DFT results

formula  space group  system  theory  remark  result
Al2Cu2Zn  Pmmn, #59  -  r2SCAN  -  elastic constant (C44) 78.7 GPa; elastic constant (C55) 82.9 GPa; elastic constant (C66) 36.2 GPa
ordered Hg0.5Zn0.5Se  Pnma, #62  -  r2SCAN+rVV10 shifted to the HSE06 gap  -  refractive index at 589 nm (along a) 3.18; refractive index at 589 nm (along b) 2.82; refractive index at 589 nm (along c) 2.66
NbPt4Zn3  P4/mmm, #123  -  r2SCAN  -  states at Fermi level with spin-orbit coupling 0.30 per eV per atom; cohesive energy with spin-orbit coupling 4.55 eV/atom
K2NiF4-type F4MgRb2  -  at 300 kelvin  r2SCAN  -  frequency below which heat is carried in 100 nm grains (50%) 67 cm-1; frequency below which heat is carried in 100 nm grains (90%) 305 cm-1
FeGeSe  P21/c, #14  -  r2SCAN + SOC  The undoped crystal's own electrons and holes change the coefficient by 10 μV/K or more up to 10²⁰ per cm³ at 600 K and up to 10²⁰ at 900 K, and the second set's often at heavier doping and lower temperature too. Those values, of which some even have their sign reversed, hang on the gap, and on giving electrons and holes the same relaxation time. r2SCAN usually makes a gap too narrow  undoped Seebeck coefficient (300 K) -306 μV/K; undoped Seebeck coefficient (600 K) -202 μV/K; undoped Seebeck coefficient (900 K) -146 μV/K
MgSO4·11H2O  P-1, #2  -  HSE06  -  computed least direct gap 7.15 eV; computed band gap with spin-orbit coupling 7.10 eV
Cr2Rh3Ir4  C2/m  -  r2SCAN  -  computed band gap with spin-orbit coupling 0.00 eV
Ba2Fe3O6(O2)  I222  -  HSE06  -  largest atomic moment 3.72 μB; magnetisation 0.00 T; lead of parallel spins over the best other order -328 meV per magnetic atom
FeNi6Al  P4/mmm  -  r2SCAN  -  volume 10.9 Å³/atom
B10IrY2  Pbam, #55  -  r2SCAN  -  interband ε2 (3 eV) 10; interband ε2 (5 eV) 9.3
NaOsBr6  C2/c  -  r2SCAN+rVV10  -  electron mass (along c) 1.4 m_e; electron mass (along b) 2.8 m_e
CCuLiO3  P21/c, #14  Li(Cu) defect  r2SCAN with HSE06 band edges  -  transition level above valence band (0/-2) 2.84 eV; transition level below conduction band (0/-2) 0.72 eV
SSeW  P-3m1, #164  (0001) surface  r2SCAN+rVV10  -  surface ionization energy 5.27 eV
ordered LaPd2Ge1.5Si0.5  P-4m2, #115  -  r2SCAN  -  mean Bader basin volume (La) 21.4 Å³; mean Bader basin volume (Pd) 20.1 Å³; mean Bader basin volume (Ge) 17.6 Å³; mean Bader basin volume (Si) 15.9 Å³
MgPo  F-43m, #216  -  HSE06+D3  -  formation energy -0.68 eV/atom
AsGa3P3Sb  R3m, #160  -  optB86b-vdW  -  density of states within about 0.2 eV of the Fermi level 0.358 states/eV per atom
YSc2In2N5  R3m  -  r2SCAN  -  formation energy -1.24 eV/atom
CsN3O4S2  P21/c, #14  -  r2SCAN shifted to the HSE06 gap  -  refractive index at long wavelengths 1.79; electronic permittivity 3.19; refractive index at 589 nm 1.85; birefringence at long wavelengths 0.295; birefringence at 589 nm 0.348; Abbe number 15
AgCd2GaSe4  I-42m, #121  -  r2SCAN+rVV10  -  elastic constant (C11) 71.3 GPa; elastic constant (C12) 51.2 GPa; elastic constant (C13) 50.8 GPa; elastic constant (C33) 65.4 GPa; elastic constant (C44) 22.1 GPa; elastic constant (C66) 23.4 GPa
BaGa2Zn  R-3m, #166  -  r2SCAN  -  mean Bader charge (Ba) 1.18 e; mean Bader charge (Zn) -0.23 e; mean Bader charge (Ga) -0.48 e
B4NiO10Y2  P21/c, #14  at 600 kelvin  r2SCAN+U  -  frequency below which heat is carried (50%) 85 cm-1; frequency below which heat is carried (90%) 444 cm-1
InMgS4Y  Imma, #74  V(Mg) defect, Δμ at the growth limit of lowest defect ΔHf  r2SCAN with HSE06 band edges  further charges may be stable  formation energy with Fermi level in mid gap 1.95 eV
Ni5Pt6  P2/m, #10  -  r2SCAN  -  computed band gap with spin-orbit coupling 0.00 eV
Lu2Ge2O7  P-1  interstitial Ge  r2SCAN with HSE06 band edges  -  transition level above valence band (+4/+2) 2.42 eV; transition level below conduction band (+4/+2) 2.88 eV; transition level above valence band (+2/0) 3.39 eV; transition level below conduction band (+2/0) 1.92 eV; transition level above valence band (0/-2) 4.34 eV; transition level below conduction band (0/-2) 0.97 eV
N8NbTi7  Fm-3m, #225  -  r2SCAN  -  plasma energy 7.0 eV; root mean square Fermi speed 0.67 ×10⁶ m/s; coupling weighted logarithmic mean phonon energy 28 meV; coupling weighted root mean square phonon energy 36 meV; lambda times mean square phonon energy 1300 meV²; phonon energy below which half of lambda lies 24 meV
GaO8V3  Cm, #8  -  r2SCAN+U  without scattering by spins  lattice thermal conductivity along a at 300 K by the Boltzmann equation in r2SCAN+U 3.17 W/(m K); lattice thermal conductivity along b at 300 K by the Boltzmann equation in r2SCAN+U 5.36 W/(m K); lattice thermal conductivity along c at 300 K by the Boltzmann equation in r2SCAN+U 2.35 W/(m K); lattice thermal conductivity in its best direction at 300 K by the Boltzmann equation in r2SCAN+U 5.36 W/(m K); mean lattice thermal conductivity with one isotope of each element at 300 K by the Boltzmann equation in r2SCAN+U 3.61 W/(m K)
CsRbZrTe3  Pbcm  (201) surface  r2SCAN  -  surface energy 0.19 J/m2
AgF7Mg2Rb2  I4/mmm, #139  -  r2SCAN  -  hole mass (in the ab plane) 2.8 m_e
Al5CrTi2  P4/mmm, #123  double counting: fixed, bands: pbesol, kelvin: 600  PBEsol+DMFT at 600 K with a fixed double counting, paramagnetic  -  paramagnet's gap by DMFT 0.0 eV; mass enhancement by DMFT 2.06; electronic heat capacity coefficient γ by DMFT, per formula unit 21.7 mJ/(mol K²); lasting local moment by DMFT 1.42 μB; instantaneous local moment by DMFT 2.47 μB
Al0.5625Ga0.4375N/In0.0625Al0.9375N on AlN(0001)  -  -  HSE06 + SOC  -  electron barrier from the first layer into the second 0.268 eV; computed first layer's gap 4.539 eV; computed second layer's gap 4.974 eV
AsCa8I4P3  R-3m, #166  C(P) defect  r2SCAN+rVV10 with HSE06 band edges  -  transition level above valence band (+1/0) 0.38 eV; transition level below conduction band (+1/0) 1.89 eV; transition level above valence band (0/-1) 1.15 eV; transition level below conduction band (0/-1) 1.12 eV
La2MgZrO6  P21/c  -  r2SCAN+U  -  share of the heat-carrying phonons' scattering that is by four-phonon collisions at 300 K by the Boltzmann equation in r2SCAN+U 5.7 %